Crystal; Space group; Case; Functional; Remark; Result; measured
SmRhSi3; I4mm; -; r²SCAN; -; "main component V_zz of the EFG tensor at Rh -3.36 ×10²¹ V/m²; asymmetry parameter of the electric field gradient at Rh 0.00"; -
Zr8C3N3S2; P-3m1; -; r²SCAN; -; volume per atom 14 Å3/atom; -
stannous phosphite (SnHPO3); Cc; mobile holes (h⁺); HSE06 with spin–orbit coupling; -; "peak thermoelectric power factor per relaxation time at 300 K 7.3 ×10¹⁰ W/(m K² s); peak thermoelectric power factor per relaxation time at 600 K 17 ×10¹⁰ W/(m K² s); peak thermoelectric power factor per relaxation time at 900 K 26 ×10¹⁰ W/(m K² s)"; -
ordered AuGa0.5Al1.5; P-4m2; -; r²SCAN; -; "ħω_p 7.54 eV; v_F,rms 11.8 ×10⁵ m/s; ρ_0 × λ 10.8 ×10⁻¹⁶ Ω m²; lowest free-carrier plasma energy 7.22 eV; plasma frequency along the direction where it is highest 7.70 eV; figure of merit ρλ along the optimal transport axis 10.3 ×10⁻¹⁶ Ω m²"; -
CoNiZnAl; P4mm; -; r²SCAN; -; "3d orbital population per Co atom (occupied states) 8.1; centre of gravity of the occupied Co 3d states with respect to the Fermi energy -1.90 eV; 3d orbital population per Ni atom (occupied states) 9.0; centre of gravity of the occupied Ni 3d states with respect to the Fermi energy -2.12 eV; 3d orbital population per Zn atom (occupied states) 10; centre of gravity of the occupied Zn 3d states with respect to the Fermi energy -7.39 eV"; -
MgBe2SeS2; Cc; uniaxial strain ε = +1.2% along [001]; r²SCAN; -; calculated band gap 3.4 eV; -
Cd2ZnTe2Se; Cmc21; Li atom occupying a Cd lattice site (Li_Cd), at the defect's most favorable μ limit; r2SCAN+rVV10 with HSE06 band edges; -; "defect formation energy at the valence band maximum (q = 0) 0.96 eV; defect formation energy at the valence band maximum (q = -1) 1.02 eV"; -
Zn2PdO4; Imma; -; r²SCAN; -; volume per atom 11 Å3/atom; -
AsPS3; Ima2; -; r²SCAN; signs depend on the cell's orientation; "d33 coefficient for second-harmonic generation -29.3 pm/V; d32 coefficient for second-harmonic generation 2.93 pm/V; d31 coefficient for second-harmonic generation 2.40 pm/V"; -
In4GeS3; I4/mmm; mobile holes (h⁺); HSE06 with spin–orbit coupling; -; "S (900 K, doping 1e+18 cm⁻³) -8 μV/K; S (900 K, doping 1e+19 cm⁻³) -8 μV/K; S (900 K, doping 1e+20 cm⁻³) -8 μV/K; S (900 K, doping 1e+21 cm⁻³) -10 μV/K"; -
Sn4Ge4S3Se5; Pm; N substituting for S (site 2 of 3), 1 in 6; r2SCAN+rVV10; -; energy of substitution 2.3 eV; -
zinc diazide (Zn(N3)2); P21/c; n-type carriers; r2SCAN with spin–orbit coupling; The electrons are so heavy that they may hop rather than move in bands, which the calculation assumes; "S (900 K, doping 1e+18 cm⁻³) -783 μV/K; S (900 K, doping 1e+19 cm⁻³) -585 μV/K; S (900 K, doping 1e+20 cm⁻³) -386 μV/K; S (900 K, doping 1e+21 cm⁻³) -185 μV/K"; -
Ca2Ni3O8; C2/m; -; r2SCAN+U; -; "energy above the ground-state hull 29 meV atom⁻¹; ρ 4.44 g/cm3"; -
Sr5Co2N4; P4/ncc; 300 K; r²SCAN; -; "median free path ℓ of the phonons that carry heat 30 nm; median v_g (heat carriers) 2.4 km s⁻¹; median phonon scattering time for heat-carrying modes 9.8 ps"; -
ScFe4Al8; I4/mmm; -; r²SCAN; -; B_0 123 GPa; -
trisodium trithioarsenite (Na3AsS3); P213; S vacancy (V_S); r2SCAN with HSE06 band edges; -; spectral width of the emission at T = 300 K (h⁺ capture, initial q = 0) 0.49 eV; -
ordered ZnSn0.5Ge0.5N2; I-4; -; r2SCAN with spin–orbit coupling; The undoped crystal's own electrons and holes change the coefficient by 10 μV/K or more up to 10¹⁸ per cm³ at 900 K, and the second set's often at heavier doping and lower temperature too. Those values hang on the gap, and on giving electrons and holes the same relaxation time. r2SCAN usually makes a gap too narrow. HSE06 gives these bands a gap of 2.03 eV; undoped Seebeck coefficient at 900 K -449 μV/K; -
CsLiAs; C2/m; -; r2SCAN+rVV10 shifted to the HSE06 gap; -; "refractive index at 589 nm at 31° to the c axis 2.91; refractive index along the b axis at 589 nm 3.15; refractive index for 589 nm light polarised at an angle of 39° to the a-axis 3.24"; -
RbIn4I5; I4/m; -; r2SCAN+rVV10; -; energy separation ΔE to the next valence band 0.31 eV; -
amorphous (In2O3)0.258(ZnO)0.503(HfO2)0.239; -; -; r2SCAN+rVV10; a learned potential made the glass; "Cahill-Pohl minimum thermal conductivity at 300 K 0.89 W/mK; high-temperature limit of the Cahill-Pohl minimum thermal conductivity 0.99 W/mK; speed of sound (longitudinal) 4.96 km s⁻¹; shear wave velocity 2.38 km s⁻¹"; -
Cu7PSe6; Pna21; -; r²SCAN; -; "energy above the ground-state hull 66 meV atom⁻¹; crystal binding energy relative to isolated atoms 3.40 eV atom⁻¹; ρ 6.12 g/cm3"; -
Hf2FeAl; P4/mmm; -; r²SCAN; -; "avg. Bader vol. (Hf) 15.9 Å^3; avg. Bader vol. (Fe) 17.5 Å^3; avg. Bader vol. (Al) 20.0 Å^3"; -
PdSnF6; R-3; -; r²SCAN; -; "Pd c-axis RMS displacement at 298 K 0.089 Å; r.m.s. amplitude of thermal vibration of Pd transverse to the c-axis at T = 298 K 0.095 Å; Sn c-axis RMS displacement at 298 K 0.084 Å; r.m.s. amplitude of thermal vibration of Sn transverse to the c-axis at T = 298 K 0.091 Å; F c-axis RMS displacement at 298 K 0.132 Å; r.m.s. amplitude of thermal vibration of F transverse to the c-axis at T = 298 K 0.124 Å"; -
Sm2Mn3Sb4S12; C2/m; -; GGA-PBEsol; 4f moments left out; spin magnetic moment of Mn 3.93 μB; -
BaRhIn4; Pmma; -; r²SCAN; -; magnetic moment 0.0 μ_B/atom; -
Mn3Si; Fm-3m; +0.5% biaxial strain in the (001) plane; GGA-PBEsol; doubtful; "density of states N(E) averaged over approximately E_F ± 0.2 eV 0.976 states/eV per atom; ⟨v_F⟩ 1.792 10⁵ m/s; spin polarization around the Fermi energy 74.57 %; maximum local spin moment 2.264 μB; energy relative to the unstrained structure 0.423 meV atom⁻¹; mean in-plane stress (negative in compression) 1.474 GPa"; unstrained Mn3Si (DO3, Fm-3m): ordered moment 1.7 μB (for Mn, B site, neutron diffraction)
In6MoO12; R-3; Mn atom occupying an In lattice site (Mn_In); r2SCAN with HSE06 band edges; further charges may be stable; "unpaired-spin count for q = +3 1; unpaired-spin count for q = +2 2; unpaired-spin count for q = +1 3; unpaired-spin count for q = 0 4"; -
LaBi2O4Se; P4/mmm; -; r²SCAN; -; "6p orbital population per Bi atom (occupied states) 1.5; centre of gravity of the occupied Bi 6p states with respect to the Fermi energy -3.54 eV; 2p orbital population per O atom (occupied states) 4.9; centre of gravity of the occupied O 2p states with respect to the Fermi energy -2.40 eV; 4p orbital population per Se atom (occupied states) 4.6; centre of gravity of the occupied Se 4p states with respect to the Fermi energy -0.93 eV"; -
B7P2As3Sb2; R3m; under biaxial strain of +2.4% in the (11-20) plane; HSE06; -; volume per atom 15 Å3/atom; -
beta-niobium(V) oxynitride; -; O self-interstitial (O_i); DD-RSH-CAM; -; "transition level ε(4+/3+) measured from the VBM 0.94 eV; transition level ε(4+/3+) measured down from the CBM 1.89 eV; transition level ε(3+/2+) measured from the VBM 0.97 eV; transition level ε(3+/2+) measured down from the CBM 1.85 eV"; -
VMoPt4; Pmmm; -; r2SCAN with spin–orbit coupling; -; "MAE density 0.42 MJ/m³; magnetic anisotropy energy (MAE) 0.23 meV per magnetic atom"; -
Ga2AlSbAs2; Cm; -; PET-OMat-S (machine-learned potential); -; "minimum optical phonon frequency ω_min at the Γ point (imaginary modes negative) 64.23 cm⁻¹; directionally averaged lattice thermal conductivity κ_L at 300 K 18.64 W/mK; directionally averaged lattice thermal conductivity at 300 K without isotope scattering 18.93 W/mK"; -